DFT results

When MgPb2Sn2Se5 (R3m) is calculated with HISS, the cell volume (hexagonal axes) is 799.0 Å³ and the number of atoms in the cell is 30.